Simulation summary

the Ag-Au-Ga compound Ag2Au2Ga3 (space group No. 12) was studied in r2SCAN meta-GGA, where its C46 equals -0.4 GPa.
Within r2SCAN meta-GGA, α-sodium antimony disulfide is found to have a C44 of 8.9 GPa, a C55 of 21.6 GPa, a C66 of 19.7 GPa, a C15 of -4.6 GPa, a C25 of 0.5 GPa and a C35 of -9.8 GPa.
Ca2MnAlO6 (calcium manganese aluminum oxide) (space group No. 14) was studied in r²SCAN+U, where its C44 equals 106 GPa, its C55 equals 103 GPa, its C66 equals 97.2 GPa, its C15 equals 2.4 GPa, its C25 equals 2.3 GPa and its C35 equals -3.5 GPa.
V3CrIr4 (space group Cmmm) was studied in r2SCAN meta-GGA, where its C44 equals 207 GPa, its C55 equals 165 GPa and its C66 equals 171 GPa.
Cu3Zn2Ga (space group Cmmm) was studied in r2SCAN meta-GGA, where its C11 equals 228 GPa, its C12 equals 43.2 GPa, its C13 equals 131 GPa, its C22 equals 227 GPa, its C23 equals 130 GPa and its C33 equals 135 GPa.
Sc6AlSb2 (scandium aluminum antimonide) (space group No. 189) was studied in r2SCAN meta-GGA, where its C11 equals 131 GPa, its C12 equals 51.7 GPa, its C13 equals 46.1 GPa, its C33 equals 113 GPa and its C44 equals 46.4 GPa.
Pd5Se (palladium selenide) (space group No. 65) was studied in r2SCAN meta-GGA, where its C11 equals 236 GPa, its C12 equals 154 GPa, its C13 equals 96.8 GPa, its C22 equals 192 GPa, its C23 equals 148 GPa and its C33 equals 232 GPa.
Within r²SCAN+rVV10, Sr2ZnBiN (strontium zinc bismuth nitride) (space group No. 11) is found to have a C46 of 3.3 GPa.
Within r2SCAN meta-GGA, UReB3 (space group P63/mmc) is found to have a C11 of 532 GPa, a C12 of 107 GPa, a C13 of 112 GPa, a C33 of 527 GPa and a C44 of 174 GPa.
Within r2SCAN meta-GGA, Y2Pt3InSi4 (yttrium platinum indium silicide) (space group No. 115) is found to have a C11 of 200 GPa, a C12 of 92.9 GPa, a C13 of 129 GPa, a C33 of 198 GPa, a C44 of 55.7 GPa and a C66 of 49.7 GPa.
α-bismuth octaborate was studied in r2SCAN meta-GGA, where its C46 equals -6.1 GPa.
Within r²SCAN+rVV10, La3SeS3 (space group No. 148) is found to have a C15 of 1.4 GPa.
Within r²SCAN+rVV10, C13H14O5 (space group P21) is found to have a C44 of 10.6 GPa, a C55 of 5.2 GPa, a C66 of 7.0 GPa, a C15 of 3.4 GPa, a C25 of -2.2 GPa and a C35 of -1.2 GPa.
the Ta-Mo-Ga compound Ta2MoGa (space group No. 123) was studied in r2SCAN meta-GGA, where its C11 equals 292 GPa, its C12 equals 176 GPa, its C13 equals 148 GPa, its C33 equals 342 GPa, its C44 equals 110 GPa and its C66 equals 106 GPa.
La8GeSb3Te4 (space group No. 166) was studied in r²SCAN+rVV10, where its C11 equals 101 GPa, its C12 equals 30.7 GPa, its C13 equals 45.1 GPa, its C33 equals 82.8 GPa, its C44 equals 49.3 GPa and its C14 equals -21.2 GPa.
the Y-Ni-In compound Y2Ni2In (space group No. 65) was studied in r2SCAN meta-GGA, where its C44 equals 44.7 GPa, its C55 equals 50.8 GPa and its C66 equals 58.1 GPa.
Within r²SCAN+rVV10, half-Heusler BiMgLi is found to have a C11 of 63.9 GPa, a C12 of 21.7 GPa and a C44 of 29.2 GPa.
CaGe2VO7 (space group No. 5) was studied in r²SCAN+U and HSE06, where its C46 equals 19.9 GPa.
Within r2SCAN meta-GGA, the Ca-Pt-Zn compound Ca2PtZn6 (space group No. 164) is found to have a C11 of 109 GPa, a C12 of 45.8 GPa, a C13 of 65.8 GPa, a C33 of 104 GPa, a C44 of 30.4 GPa and a C14 of 25.5 GPa.
Within r²SCAN+rVV10, BiAlSe3 (bismuth aluminum selenide) (space group No. 40) (remark: elastically unstable) is found to have a C44 of -7.9 GPa, a C55 of 24.1 GPa and a C66 of -3.2 GPa.
Within r²SCAN+rVV10 and r²SCAN, Tl3NbSe4 (thallium niobium selenide) (space group No. 217) is found to have a C11 of 51.1 GPa, a C12 of 13.4 GPa and a C44 of 3.8 GPa.
Within r2SCAN meta-GGA, Bi6ZnO20As4 (space group No. 1) is found to have a C24 of 4.2 GPa, a C25 of 0.1 GPa, a C26 of -0.6 GPa, a C34 of 8.0 GPa, a C35 of -6.4 GPa and a C36 of 9.1 GPa.
Within r²SCAN+rVV10, La4PNSe2 (space group No. 10) is found to have a C44 of 62.2 GPa, a C55 of 61.9 GPa, a C66 of 47.0 GPa, a C15 of -21.9 GPa, a C25 of 21.6 GPa and a C35 of 0.0 GPa.
Within r²SCAN+rVV10, Y3MgC3 (yttrium magnesium carbide) (space group No. 51) is found to have a C44 of 44.8 GPa, a C55 of 44.6 GPa and a C66 of 38.5 GPa.
the Ag-Ga-Al compound AgGaAl2 (space group No. 166) was studied in r2SCAN meta-GGA, where its C11 equals 114 GPa, its C12 equals 54.2 GPa, its C13 equals 86.8 GPa, its C33 equals 135 GPa, its C44 equals 54.0 GPa and its C14 equals -10.1 GPa.
the Sr-Ir-Pd-Al compound SrIrPdAl5 (space group No. 44) was studied in r2SCAN meta-GGA, where its C11 equals 127 GPa, its C12 equals 54.0 GPa, its C13 equals 44.5 GPa, its C22 equals 163 GPa, its C23 equals 59.5 GPa and its C33 equals 122 GPa.
TiTeSe (space group No. 11) was studied in r²SCAN+rVV10, where its C46 equals -4.5 GPa.
LiBeN (lithium beryllium nitride) (space group No. 14) was studied in r2SCAN meta-GGA, where its C44 equals 91.6 GPa, its C55 equals 102 GPa, its C66 equals 88.1 GPa, its C15 equals -45.3 GPa, its C25 equals -9.3 GPa and its C35 equals -71.2 GPa.
Within r²SCAN+rVV10, BaRuSi (space group Cmcm) (remark: elastically unstable) is found to have a C11 of 104 GPa, a C12 of 2.5 GPa, a C13 of 26.0 GPa, a C22 of 17.2 GPa, a C23 of 9.2 GPa and a C33 of 116 GPa.
Within r²SCAN+U, Mn3CrO6 (manganese chromium oxide) (space group No. 1) is found to have a C45 of 6.5 GPa, a C46 of 3.5 GPa and a C56 of -1.2 GPa.
C22H28N2O4 (space group No. 2) was studied in r²SCAN+rVV10, where its C11 equals 32.5 GPa, its C12 equals 6.6 GPa, its C13 equals 12.9 GPa, its C22 equals 33.0 GPa, its C23 equals 5.3 GPa and its C33 equals 17.3 GPa.
Ba5SiO4Br6 (barium bromosilicate) (space group No. 15) was studied in r²SCAN+rVV10, where its C44 equals 22.2 GPa, its C55 equals 17.9 GPa, its C66 equals 16.5 GPa, its C15 equals -0.4 GPa, its C25 equals -7.0 GPa and its C35 equals -0.8 GPa.